Calculated properties

When chromium nickel antimonide (Cr3NiSb4) [P-3m1, no. 164] is calculated with DFT-r2SCAN, the wavelength of the dip in R(λ) is 450 nm and the reflectance R(λ_dip) is 45 %. We ran r²SCAN + spin-orbit coupling on CB electrons in BaAl2Te2Se2 [Cccm, no. 66] and found that its maximum S²σ/τ at 300 K for abs(S) ≥ 100 μV/K is 2.7 ×10¹⁰ W/(m K² s), its maximum S²σ/τ at 600 K for abs(S) ≥ 100 μV/K is 8.0 ×10¹⁰ W/(m K² s) and its maximum S²σ/τ at 900 K for abs(S) ≥ 100 μV/K is 22 ×10¹⁰ W/(m K² s). We ran DFT-HSE06 on the As_Si–F_i pair in zincblende SiGe (compositionally ordered alloy) (remark: As_Si–F_i(+2) can rearrange into a lower defect; shallow levels aren't counted) and found that its highest stable q is 2 e. We ran DFT-HSE06 on BiAlO4 [I41md] and found that its calculated electronic band gap is 1.36 eV. We ran r²SCAN+rVV10 on Y4N2Te3 [Pnna] and found that its formation energy relative to the convex hull is 1 meV/atom, its atomisation energy per atom is 5.67 eV per atom, its ρ_calc is 5.50 g/cm3 and its formation energy with SOC is -1.837 eV per atom. When Li2O(110) (antifluorite structure) covered by Hf(0001) is calculated with r²SCAN+rVV10 (remark: this method failed a lab check: a work of adhesion's change between two substrates), the work of separation is 1.67 J m-2, the work of adhesion (limited to the metal's work of cohesion) is 1.67 J m-2 and the contact angle (CA) is 103 °. We ran DFT-PBEsol on a (110) film of K2Li2SnTe4 (about 9 Å thick (on the ordered crystal's own axes), with S for the outermost Te) and found that its electron affinity is 3.84 eV. We ran DFT-r2SCAN on magnesium palladium antimonide (Mg2Pd5Sb2) [P4/mmm, no. 123] and found that its real dielectric function ε1(633 nm) is -11 and its imaginary part of the dielectric function at 633 nm is 16.